Q: What does r²SCAN+rVV10 give for SrCa3Ni in No. 31?
A: The electric field gradient Vzz at Sr is -2.95 ×10²¹ V/m², the EFG asymmetry parameter η at the Sr site is 0.24, the magnitude of e²qQ/h at the Sr site is 21.7 MHz, the highest NQR transition frequency for Sr is 3.61 MHz, the electric field gradient Vzz at Ni is 1.33 ×10²¹ V/m² and the EFG asymmetry parameter η at the Ni site is 0.48.

Q: What does r²SCAN give for CaSb3O(PO4)3 in P21/m?
A: The electric field gradient Vzz at Ca is -5.97 ×10²¹ V/m², the EFG asymmetry parameter η at the Ca site is 0.02, the magnitude of e²qQ/h at the Ca site is 5.89 MHz and the highest NQR transition frequency for Ca is 1.26 MHz.

Q: What does r²SCAN give for La2Rh3As in No. 166?
A: The electric field gradient Vzz at La is 8.43 ×10²¹ V/m², the EFG asymmetry parameter η at the La site is 0.00, the magnitude of e²qQ/h at the La site is 42.0 MHz, the highest NQR transition frequency for La is 8.99 MHz, the electric field gradient Vzz at Rh is 6.08 ×10²¹ V/m² and the EFG asymmetry parameter η at the Rh site is 0.23.

Q: What does r²SCAN give for Ba2MgGa4Ge3 in P-4m2?
A: The electric field gradient Vzz at Ba is 2.64 ×10²¹ V/m², the EFG asymmetry parameter η at the Ba site is 0.59, the magnitude of e²qQ/h at the Ba site is 15.0 MHz, the highest NQR transition frequency for Ba is 7.94 MHz, the electric field gradient Vzz at Mg is -1.22 ×10²¹ V/m² and the EFG asymmetry parameter η at the Mg site is 0.00.

Q: What does r²SCAN+U give for Mg30NiVO32 in No. 123?
A: The electric field gradient Vzz at Ni is -1.04 ×10²¹ V/m², the EFG asymmetry parameter η at the Ni site is 0.00, the magnitude of e²qQ/h at the Ni site is 4.07 MHz, the highest NQR transition frequency for Ni is 2.03 MHz, the electric field gradient Vzz at V is 0.32 ×10²¹ V/m² and the EFG asymmetry parameter η at the V site is 0.00.

Task: estimate the r²SCAN result for MoRh2Pt2 in No. 12.
Answer: electric field gradient Vzz at Mo 0.97 ×10²¹ V/m², EFG asymmetry parameter η at the Mo site 0.88, magnitude of e²qQ/h at the Mo site 0.514 MHz, highest NQR transition frequency for Mo 0.139 MHz, electric field gradient Vzz at Rh -2.83 ×10²¹ V/m² and EFG asymmetry parameter η at the Rh site 0.26

Task: estimate the r²SCAN+rVV10 result for KBaLaBr6 in No. 163.
Answer: electric field gradient Vzz at K 0.49 ×10²¹ V/m², EFG asymmetry parameter η at the K site 0.00, magnitude of e²qQ/h at the K site 0.707 MHz, highest NQR transition frequency for K 0.354 MHz, electric field gradient Vzz at Ba 4.09 ×10²¹ V/m² and EFG asymmetry parameter η at the Ba site 0.00

Task: estimate the r²SCAN result for ZnCO3 in Pnma.
Answer: electric field gradient Vzz at Zn -2.06 ×10²¹ V/m², EFG asymmetry parameter η at the Zn site 0.46, magnitude of e²qQ/h at the Zn site 6.09 MHz, highest NQR transition frequency for Zn 1.76 MHz, electric field gradient Vzz at C 3.20 ×10²¹ V/m² and EFG asymmetry parameter η at the C site 0.02

Task: estimate the r²SCAN result for MgCdTi2O6 in No. 146.
Answer: electric field gradient Vzz at Mg -0.03 ×10²¹ V/m², EFG asymmetry parameter η at the Mg site 0.00, magnitude of e²qQ/h at the Mg site 0.147 MHz, highest NQR transition frequency for Mg 0.044 MHz, electric field gradient Vzz at Cd 5.77 ×10²¹ V/m² and EFG asymmetry parameter η at the Cd site 0.00

Task: estimate the r²SCAN+rVV10 result for Au3In2Bi2 in C2/m.
Answer: electric field gradient Vzz at In -5.12 ×10²¹ V/m², EFG asymmetry parameter η at the In site 0.42, magnitude of e²qQ/h at the In site 95.5 MHz, highest NQR transition frequency for In 15.7 MHz, electric field gradient Vzz at Bi 17.2 ×10²¹ V/m² and EFG asymmetry parameter η at the Bi site 0.02

Task: estimate the r²SCAN+U+rVV10 result for copper dinitrate (Cu(NO3)2) in No. 2.
Answer: electric field gradient Vzz at Cu -20.8 ×10²¹ V/m², EFG asymmetry parameter η at the Cu site 0.04, magnitude of e²qQ/h at the Cu site 111 MHz, highest NQR transition frequency for Cu 55.3 MHz, electric field gradient Vzz at N -1.07 ×10²¹ V/m² and EFG asymmetry parameter η at the N site 0.76

Task: estimate the r²SCAN result for KTl in P63/mmc.
Answer: electric field gradient Vzz at K 0.97 ×10²¹ V/m², EFG asymmetry parameter η at the K site 0.00, magnitude of e²qQ/h at the K site 1.41 MHz and highest NQR transition frequency for K 0.707 MHz

Task: estimate the r²SCAN result for ThIrAl in No. 189.
Answer: electric field gradient Vzz at Th 29.0 ×10²¹ V/m², EFG asymmetry parameter η at the Th site 0.75, magnitude of e²qQ/h at the Th site 2183 MHz, highest NQR transition frequency for Th 602 MHz, electric field gradient Vzz at Al -2.08 ×10²¹ V/m² and EFG asymmetry parameter η at the Al site 0.78

Q: What does r²SCAN give for SrAgVO4 in P21/m?
A: The electric field gradient Vzz at Ag is -4.92 ×10²¹ V/m², the EFG asymmetry parameter η at the Ag site is 0.00, the electric field gradient Vzz at Sr is -8.01 ×10²¹ V/m², the EFG asymmetry parameter η at the Sr site is 0.69, the magnitude of e²qQ/h at the Sr site is 59.1 MHz and the highest NQR transition frequency for Sr is 9.46 MHz.

Q: What does r²SCAN give for Pb10ZnCr6Si2O32F2 in P-1?
A: The electric field gradient Vzz at F is -6.08 ×10²¹ V/m² and the EFG asymmetry parameter η at the F site is 0.23.

Q: What does r²SCAN give for ScPt4 in No. 74?
A: The electric field gradient Vzz at Sc is 1.39 ×10²¹ V/m², the EFG asymmetry parameter η at the Sc site is 0.40, the magnitude of e²qQ/h at the Sc site is 7.40 MHz and the highest NQR transition frequency for Sc is 1.56 MHz.

Q: What does r²SCAN give for ScHf7Zr2 in No. 65?
A: The electric field gradient Vzz at Sc is 3.53 ×10²¹ V/m², the EFG asymmetry parameter η at the Sc site is 0.62, the magnitude of e²qQ/h at the Sc site is 18.8 MHz, the highest NQR transition frequency for Sc is 3.87 MHz, the electric field gradient Vzz at Zr is 3.21 ×10²¹ V/m² and the EFG asymmetry parameter η at the Zr site is 0.83.

Task: estimate the r²SCAN result for ScZr2Pt in No. 71.
Answer: electric field gradient Vzz at Sc 0.92 ×10²¹ V/m², EFG asymmetry parameter η at the Sc site 0.82, magnitude of e²qQ/h at the Sc site 4.92 MHz, highest NQR transition frequency for Sc 0.979 MHz, electric field gradient Vzz at Zr 9.43 ×10²¹ V/m² and EFG asymmetry parameter η at the Zr site 0.39

Task: estimate the r²SCAN result for MnRh4 in No. 87.
Answer: electric field gradient Vzz at Mn 0.26 ×10²¹ V/m², EFG asymmetry parameter η at the Mn site 0.00, magnitude of e²qQ/h at the Mn site 2.11 MHz, highest NQR transition frequency for Mn 0.633 MHz, electric field gradient Vzz at Rh 1.23 ×10²¹ V/m² and EFG asymmetry parameter η at the Rh site 0.34

Task: estimate the r²SCAN result for Cu5ScS4 in Immm.
Answer: electric field gradient Vzz at Sc 0.58 ×10²¹ V/m², EFG asymmetry parameter η at the Sc site 0.97, magnitude of e²qQ/h at the Sc site 3.08 MHz and highest NQR transition frequency for Sc 0.594 MHz

Q: What does r²SCAN+rVV10 give for C13H20N2O5 in C2/c?
A: The electric field gradient Vzz at N is -9.32 ×10²¹ V/m², the EFG asymmetry parameter η at the N site is 0.28, the magnitude of e²qQ/h at the N site is 4.61 MHz and the highest NQR transition frequency for N is 3.78 MHz.

Q: What does r²SCAN give for Sc2Fe3Sn in P63/mmc?
A: The electric field gradient Vzz at Sn is -5.57 ×10²¹ V/m² and the EFG asymmetry parameter η at the Sn site is 0.00.

Q: What does r²SCAN+rVV10 give for C10H12IN3O in P-1?
A: The electric field gradient Vzz at O is -14.4 ×10²¹ V/m², the EFG asymmetry parameter η at the O site is 0.76, the magnitude of e²qQ/h at the O site is 8.89 MHz, the highest NQR transition frequency for O is 2.44 MHz, the electric field gradient Vzz at I is -4.21 ×10²¹ V/m² and the EFG asymmetry parameter η at the I site is 0.45.

Q: What does r²SCAN+rVV10 give for C6H10Cl6N4Sn in No. 14?
A: The electric field gradient Vzz at Sn is 2.80 ×10²¹ V/m² and the EFG asymmetry parameter η at the Sn site is 0.28.

Task: estimate the r²SCAN result for LaTl2Sn in P4/mmm.
Answer: electric field gradient Vzz at La 3.54 ×10²¹ V/m², EFG asymmetry parameter η at the La site 0.00, magnitude of e²qQ/h at the La site 17.6 MHz, highest NQR transition frequency for La 3.78 MHz, electric field gradient Vzz at Tl 21.0 ×10²¹ V/m² and EFG asymmetry parameter η at the Tl site 0.18

Task: estimate the r²SCAN+rVV10 result for Bi2ZnS4 in No. 227.
Answer: electric field gradient Vzz at Bi -3.72 ×10²¹ V/m², EFG asymmetry parameter η at the Bi site 0.00, magnitude of e²qQ/h at the Bi site 38.0 MHz, highest NQR transition frequency for Bi 6.33 MHz, electric field gradient Vzz at Zn 0.00 ×10²¹ V/m² and electric field gradient Vzz at S 5.85 ×10²¹ V/m²

Task: estimate the r²SCAN+U result for BaFeCr2O8 in No. 2.
Answer: electric field gradient Vzz at Ba -12.5 ×10²¹ V/m², EFG asymmetry parameter η at the Ba site 0.06, magnitude of e²qQ/h at the Ba site 71.3 MHz, highest NQR transition frequency for Ba 35.7 MHz, electric field gradient Vzz at Fe 17.4 ×10²¹ V/m² and EFG asymmetry parameter η at the Fe site 0.13

Task: estimate the r²SCAN+U result for Ra2Cu3O4Br2 in No. 139.
Answer: electric field gradient Vzz at Ra -15.5 ×10²¹ V/m², EFG asymmetry parameter η at the Ra site 0.00, electric field gradient Vzz at O 8.96 ×10²¹ V/m², EFG asymmetry parameter η at the O site 0.52, magnitude of e²qQ/h at the O site 5.55 MHz and highest NQR transition frequency for O 1.59 MHz

Q: What does r²SCAN give for Cs6PbF8 in No. 148?
A: The electric field gradient Vzz at Cs is 3.94 ×10²¹ V/m², the EFG asymmetry parameter η at the Cs site is 0.86, the magnitude of e²qQ/h at the Cs site is 0.327 MHz, the highest NQR transition frequency for Cs is 0.064 MHz, the electric field gradient Vzz at Pb is 0.24 ×10²¹ V/m² and the EFG asymmetry parameter η at the Pb site is 0.00.

Q: What does r²SCAN give for HoCuAl in P-62m?
A: The electric field gradient Vzz at Al is 0.62 ×10²¹ V/m², the EFG asymmetry parameter η at the Al site is 0.02, the magnitude of e²qQ/h at the Al site is 2.19 MHz and the highest NQR transition frequency for Al is 0.657 MHz.

Q: What does r²SCAN+rVV10 give for InGaThBr6 in P-31c?
A: The electric field gradient Vzz at Br is -8.46 ×10²¹ V/m², the EFG asymmetry parameter η at the Br site is 0.43, the magnitude of e²qQ/h at the Br site is 63.2 MHz and the highest NQR transition frequency for Br is 32.6 MHz.

Task: estimate the r²SCAN+rVV10 result for CaBi3S6 in No. 11.
Answer: electric field gradient Vzz at Ca 0.64 ×10²¹ V/m², EFG asymmetry parameter η at the Ca site 0.80, magnitude of e²qQ/h at the Ca site 0.629 MHz and highest NQR transition frequency for Ca 0.126 MHz